Calculated properties

compound  symmetry  theory  result
orthorhombic HfZrTiN₃  #44  PET-MAD-S 1.6 (machine-learned potential)  unit cell volume (12 atoms) 134.2 Å³
orthorhombic Si₂GeO₆  #21  rigid-ion Morse (force field)  cell volume 268.0 Å³; number of formula units Z 2; volume per atom 14.89 Å³
cubic CaZrO3  Pm-3m  MACE-MPA-0 (machine-learned potential)  unit-cell volume (5 atoms) 72.03 Å³; volume per atom 14.41 Å³
tetragonal Ta₃As  #82  DFT-r2SCAN  cell volume V (Z = 8) 547.8 Å³; volume per atom 17.12 Å³
monoclinic AuPO₄  #15  r2SCAN+rVV10  volume of the conventional unit cell (Z = 4) 323.3 Å³; volume per atom 13.47 Å³
cubic perovskite SrNbO3  Pm-3m  PET-MAD-S 1.6 (machine-learned potential)  volume of the unit cell (5 atoms) 65.89 Å³
tetragonal BaSr₂GaO₄F  #140  DFT-PBEsol  unit cell volume (Z = 4) 535.4 Å³
MgZn7Ga16Ge8N32  I-42m  r2SCANh  volume of the conventional unit cell 1444 Å³; number of formula units Z 2; volume per atom 11.28 Å³
monoclinic HgCd₂Se₃  #9  Stillinger-Weber (force field)  unit cell volume (Z = 4) 668.1 Å³; volume per atom 27.84 Å³
orthorhombic CoNi₂In₃  #65  DFT-r2SCAN  unit cell volume 209.2 Å³; number of formula units Z 2
PbMoO4  P21/c  DFT-r2SCAN  volume of the conventional unit cell 365.8 Å³; number of formula units Z 4
tetragonal Sr₂HfTaO₆  #123  DFT-PBE  unit cell volume 138.0 Å³; number of formula units Z 1